Computed values

* Gd6 O12 W1 in R-3: DFT-r2SCAN modulus of elasticity in shear 68.2 GPa, Young's modulus (Y) 178 GPa, Poisson's ratio ν 0.30, mass density 8.18 g/cm³, bulk modulus 150 GPa, universal anisotropy factor AU 0.10